Computed values

r2SCAN + spin-orbit coupling run on ZrS2 in R-3m, electrons (remark: The undoped crystal's own electrons and holes change the coefficient by 10 μV/K or more up to 10¹⁸ per cm³ at 900 K, and the second set's often at heavier doping and lower temperature too. Those values hang on the gap, and on giving electrons and holes the same relaxation time. r2SCAN usually makes a gap too narrow. HSE06 gives these bands a gap of 1.58 eV) finished: S (900 K, doping 1e+18 cm⁻³) = -616 μV/K, S (900 K, doping 1e+19 cm⁻³) = -496 μV/K, S (900 K, doping 1e+20 cm⁻³) = -302 μV/K, S (900 K, doping 1e+21 cm⁻³) = -132 μV/K
r2SCAN + spin-orbit coupling run on ordered Mg0.25Zn0.75S in P-43m, electrons finished: S (900 K, doping 1e+18 cm⁻³) = -444 μV/K, S (900 K, doping 1e+19 cm⁻³) = -251 μV/K, S (900 K, doping 1e+20 cm⁻³) = -95 μV/K